Calculated properties

With HSE06 + spin-orbit coupling, we obtain for negative charge carriers (e⁻) in orthorhombic Ca₂CdAs₂ (No. 36) a highest power factor over relaxation time (300 K) of 6.0 ×10¹⁰ W/(m K² s), a highest power factor over relaxation time (600 K) of 20 ×10¹⁰ W/(m K² s) and a highest power factor over relaxation time (900 K) of 38 ×10¹⁰ W/(m K² s). With r2SCAN + spin-orbit coupling, we obtain for holes in La(CO3)F (P-62m) a highest power factor over relaxation time (300 K) of 38 ×10¹⁰ W/(m K² s), a highest power factor over relaxation time (600 K) of 55 ×10¹⁰ W/(m K² s) and a highest power factor over relaxation time (900 K) of 61 ×10¹⁰ W/(m K² s). Calculations on hole carriers in monoclinic ordered AgTe₀.₅SeS₀.₅ (No. 9) with HSE06 + spin-orbit coupling yield a highest power factor over relaxation time (300 K) of 11 ×10¹⁰ W/(m K² s), a highest power factor over relaxation time (600 K) of 28 ×10¹⁰ W/(m K² s) and a highest power factor over relaxation time (900 K) of 41 ×10¹⁰ W/(m K² s). With r2SCAN + spin-orbit coupling, we obtain for holes in Bi6TiO8(PO4)2 (C2) (remark: The holes are so heavy that they may hop rather than move in bands, which the calculation assumes) a highest power factor over relaxation time (300 K) of 11 ×10¹⁰ W/(m K² s), a highest power factor over relaxation time (600 K) of 17 ×10¹⁰ W/(m K² s) and a highest power factor over relaxation time (900 K) of 19 ×10¹⁰ W/(m K² s). Calculations on negative charge carriers (e⁻) in cubic Bi₂Sn₂O₇ with r2SCAN + spin-orbit coupling yield a highest power factor over relaxation time (with a coefficient of at least 100 microvolt per K, 300 K) of 2.8 ×10¹⁰ W/(m K² s). With HSE06 + spin-orbit coupling, we obtain for negative charge carriers (e⁻) in β-LiAl (No. 227) a highest power factor over relaxation time (300 K) of 12 ×10¹⁰ W/(m K² s), a highest power factor over relaxation time (600 K) of 38 ×10¹⁰ W/(m K² s) and a highest power factor over relaxation time (900 K) of 66 ×10¹⁰ W/(m K² s). With r2SCAN + spin-orbit coupling, we obtain for electrons in Zn2SiO5 (Imm2) a highest power factor over relaxation time (300 K) of 3.0 ×10¹⁰ W/(m K² s), a highest power factor over relaxation time (600 K) of 8.1 ×10¹⁰ W/(m K² s) and a highest power factor over relaxation time (900 K) of 14 ×10¹⁰ W/(m K² s). With r2SCAN + spin-orbit coupling, we obtain for hole carriers in hardystonite (Ca₂ZnSi₂O₇) a highest power factor over relaxation time (300 K) of 7.5 ×10¹⁰ W/(m K² s), a highest power factor over relaxation time (600 K) of 13 ×10¹⁰ W/(m K² s) and a highest power factor over relaxation time (900 K) of 15 ×10¹⁰ W/(m K² s).